{"compound": "LiSr2SiO4F", "space_group": "No. 11", "system": "conduction electrons", "method": "HSE06 with spin–orbit coupling", "Seebeck coefficient at 900 K (doping 1e+18 per cm³) [μV/K]": -539, "Seebeck coefficient at 900 K (doping 1e+19 per cm³) [μV/K]": -343, "Seebeck coefficient at 900 K (doping 1e+20 per cm³) [μV/K]": -160}
{"compound": "InGa2F9", "space_group": "No. 150", "system": "hole-type charge carriers", "method": "HSE06 with spin–orbit coupling", "remark": "The holes are so heavy that they may hop rather than move in bands, which the calculation assumes", "Seebeck coefficient at 900 K (doping 1e+18 per cm³) [μV/K]": 901, "Seebeck coefficient at 900 K (doping 1e+19 per cm³) [μV/K]": 703, "Seebeck coefficient at 900 K (doping 1e+20 per cm³) [μV/K]": 505, "Seebeck coefficient at 900 K (doping 1e+21 per cm³) [μV/K]": 308}
{"compound": "MgNb4O10", "space_group": "No. 1", "system": "conduction electrons", "method": "HSE06 with spin–orbit coupling", "Seebeck coefficient at 900 K (doping 1e+18 per cm³) [μV/K]": -684, "Seebeck coefficient at 900 K (doping 1e+19 per cm³) [μV/K]": -526, "Seebeck coefficient at 900 K (doping 1e+20 per cm³) [μV/K]": -328, "Seebeck coefficient at 900 K (doping 1e+21 per cm³) [μV/K]": -140}
{"compound": "La2O2(CO3)", "space_group": "No. 15", "system": "conduction electrons", "method": "HSE06 with spin–orbit coupling", "Seebeck coefficient at 900 K (doping 1e+18 per cm³) [μV/K]": -711, "Seebeck coefficient at 900 K (doping 1e+19 per cm³) [μV/K]": -513, "Seebeck coefficient at 900 K (doping 1e+20 per cm³) [μV/K]": -316, "Seebeck coefficient at 900 K (doping 1e+21 per cm³) [μV/K]": -127}
{"compound": "Ba6PtS5", "space_group": "No. 12", "system": "hole-type charge carriers", "method": "r²SCAN with spin–orbit coupling", "remark": "The holes are so heavy that they may hop rather than move in bands, which the calculation assumes", "Seebeck coefficient at 900 K (doping 1e+18 per cm³) [μV/K]": 823, "Seebeck coefficient at 900 K (doping 1e+19 per cm³) [μV/K]": 625, "Seebeck coefficient at 900 K (doping 1e+20 per cm³) [μV/K]": 426, "Seebeck coefficient at 900 K (doping 1e+21 per cm³) [μV/K]": 227}
{"compound": "ZnAu2(CN)8·8H2O", "space_group": "No. 2", "system": "hole-type charge carriers", "method": "HSE06 with spin–orbit coupling", "remark": "The holes are so heavy that they may hop rather than move in bands, which the calculation assumes", "Seebeck coefficient at 900 K (doping 1e+18 per cm³) [μV/K]": 721, "Seebeck coefficient at 900 K (doping 1e+19 per cm³) [μV/K]": 523, "Seebeck coefficient at 900 K (doping 1e+20 per cm³) [μV/K]": 323, "Seebeck coefficient at 900 K (doping 1e+21 per cm³) [μV/K]": 106}
{"compound": "MgGa2GeN4", "space_group": "No. 121", "system": "hole-type charge carriers", "method": "r²SCAN with spin–orbit coupling", "Seebeck coefficient at 900 K (doping 1e+18 per cm³) [μV/K]": 813, "Seebeck coefficient at 900 K (doping 1e+19 per cm³) [μV/K]": 615, "Seebeck coefficient at 900 K (doping 1e+20 per cm³) [μV/K]": 417, "Seebeck coefficient at 900 K (doping 1e+21 per cm³) [μV/K]": 227}
{"compound": "SrAl2(PO4)2F2", "space_group": "No. 19", "system": "conduction electrons", "method": "HSE06 with spin–orbit coupling", "Seebeck coefficient at 900 K (doping 1e+18 per cm³) [μV/K]": -578, "Seebeck coefficient at 900 K (doping 1e+19 per cm³) [μV/K]": -381, "Seebeck coefficient at 900 K (doping 1e+20 per cm³) [μV/K]": -190, "Seebeck coefficient at 900 K (doping 1e+21 per cm³) [μV/K]": -56}